Simulation summary

## As2O3 (P2_1), F at an interstitial site
the study of a defect in DD-RSH-CAM (with r²SCAN+rVV10's lattice and size correction) results
defect's donor level by DD-RSH-CAM, below the conduction-band bottom: 3.42 eV
defect's acceptor level by DD-RSH-CAM, above the valence-band top: 2.21 eV
defect's deepest level by DD-RSH-CAM, from the nearer band edge: 2.21 eV